{"compound": "TaRu(111)/BaCu₂S₂(100) interface", "method": "r²SCAN+rVV10 with HSE06 band edges", "remark": "this method failed a lab check: a barrier's change between two metals on one substrate", "n-type SBH [eV]": 0.786, "p-type SBH [eV]": 1.25}
{"compound": "MgAg/Ge(110) metal-semiconductor junction", "method": "r²SCAN with HSE06 band edges", "remark": "this method failed its lab check", "n-type SBH [eV]": 0.63, "p-type SBH [eV]": 0.03}
{"compound": "MoSi₂(101)/SiO₂(101) [I4̄2d] interface, lattice match 3", "method": "r²SCAN+rVV10 with HSE06 band edges", "remark": "this method failed a lab check: a barrier's change between two metals on one substrate", "n-type SBH [eV]": 3.12, "p-type SBH [eV]": 4.70}
{"compound": "PtGe₂(010)/monoclinic ZrO₂(111̄) interface", "method": "r²SCAN+rVV10 with HSE06 band edges", "remark": "this method failed a lab check: a barrier's change between two metals on one substrate", "n-type SBH [eV]": 1.34, "p-type SBH [eV]": 3.86}
{"compound": "Ta₂C(0001)/RuGa₂(001) interface", "method": "r²SCAN+rVV10 with HSE06 band edges", "remark": "this method failed a lab check: a barrier's change between two metals on one substrate", "n-type SBH [eV]": 0.67, "p-type SBH [eV]": -0.08}
{"compound": "fcc Co(111)/hexagonal BN(0001) interface", "method": "r²SCAN+rVV10 with HSE06 band edges", "remark": "this method failed a lab check: a barrier's change between two metals on one substrate", "n-type SBH [eV]": 2.37, "p-type SBH [eV]": 3.15}
{"compound": "TaN(101̄0) [P6̄m2]/In₂O₃(110) interface", "method": "r²SCAN+rVV10 with HSE06 band edges", "remark": "this method failed a lab check: a barrier's change between two metals on one substrate", "n-type SBH [eV]": -0.492, "p-type SBH [eV]": 3.10}
{"compound": "single-layer phosphorene/As(011̄2)", "method": "r²SCAN+rVV10 with HSE06 band edges", "remark": "this method failed a lab check: a barrier's change between two contacts, against spectra", "n-type SBH [eV]": 0.60, "p-type SBH [eV]": 0.917}
{"compound": "Ni(001)–zinc blende-structured SiC(110) interface", "method": "r²SCAN+rVV10 with HSE06 band edges", "n-type SBH [eV]": 0.67, "experiment": "Ni on SiC (4H): Schottky barrier for electrons 1.7 eV (300 K, n-type, C-V)"}
{"compound": "single-layer HfS₂/Ga(010)", "method": "r²SCAN+rVV10 with HSE06 band edges", "remark": "this method failed a lab check: a barrier's change between two contacts, against spectra", "n-type SBH [eV]": 0.320, "p-type SBH [eV]": 1.73}
{"compound": "Ru2P on 3C-SiC(001)", "method": "r²SCAN with HSE06 band edges", "remark": "this method failed its lab check", "n-type SBH [eV]": 0.58, "p-type SBH [eV]": 1.65}
{"compound": "Pd₃Sn(110)/P(010) interface", "method": "r²SCAN+rVV10 with HSE06 band edges", "remark": "this method failed a lab check: a barrier's change between two metals on one substrate", "n-type SBH [eV]": 0.306, "p-type SBH [eV]": 0.0867}
{"compound": "Pm-3m HfIr3(110) on F-43m ZnS(110)", "method": "r²SCAN+rVV10 with HSE06 band edges", "remark": "this method failed a lab check: a barrier's change between two metals on one substrate", "n-type SBH [eV]": 1.37, "p-type SBH [eV]": 2.03}
{"compound": "K/Ge(110) metal-semiconductor junction", "method": "r²SCAN with HSE06 band edges", "n-type SBH [eV]": 0.65, "p-type SBH [eV]": 0.00}
{"compound": "NbNi3 on InP(001)", "method": "r²SCAN with HSE06 band edges", "remark": "this method failed its lab check", "n-type SBH [eV]": 0.40, "p-type SBH [eV]": 0.93}
{"compound": "VNi₃(001)/NaAlF₄(010) interface", "method": "r²SCAN+rVV10 with HSE06 band edges", "remark": "this method failed a lab check: a barrier's change between two metals on one substrate", "n-type SBH [eV]": 2.20, "p-type SBH [eV]": 7.09}